DFT results

Crystal; Symmetry; Functional; Real permittivity ε′ at 633 nm; Imaginary part of the dielectric constant at a wavelength of 633 nm
tetragonal Ti9Zn2Al; P4/mmm, tetragonal; r2SCAN meta-GGA; -3.6; 21
cubic La12Rh6In; Im-3, cubic; r2SCAN meta-GGA; -3.3; 18
cubic Mn2FeCo; F-43m, cubic; r2SCAN meta-GGA; 8.8; 23
L12 Pd3Sn; -; r2SCAN meta-GGA; -13; 36